formula & symmetry & functional & net magnetic moment [μB/formula unit] \\
\hline
Mg3Fe3(AsO4)4 & P21/c & r2SCAN+U & 0.00 \\
ZrGeSb & P4/nmm & r²SCAN & 0.00 \\
Mg2Cu3Zn & R-3m & GGA-PBE & 0.00 \\
IrTeI & P63mc & r2SCAN+rVV10 & 0.00 \\